DFT results

DFT-PBEsol gives CdK2SiTe4 in Fmm2 a theoretical energy gap of 0.60 eV. DFT-HSE06 gives Hg4SnSeTe4 in Imm2 a theoretical energy gap of 0.63 eV. optB88-vdW gives Ti2SrPbO6 in P4/mmm a theoretical energy gap of 1.87 eV. Experimentally, Pb0.5Sr0.5TiO3 (alloy) has an optical gap of 3.55 eV (film). BEEF-vdW predicts that TiHf3C3N in Amm2 has a theoretical energy gap of 0.00 eV. HSEsol predicts that Ga2PSb in Cm has a theoretical energy gap of 0.60 eV. DFT-HSE06 gives Mg2P3I in R-3m a theoretical energy gap of 2.72 eV. r2SCAN+rVV10 gives AlGaS3 in P3c1 a theoretical energy gap of 2.66 eV. DFT-HSE06 gives CuC3N7H2 in P21/c a theoretical energy gap of 3.64 eV.